First-principles data

Hg2CuTi-type Ti2CoGa by WC -> magnetic moment 2.00 μB/formula unit
Nb2VC [P63/mmc] by r2SCAN-L (remark: another spin order may be lower) -> magnetic moment per formula unit 1.75 μB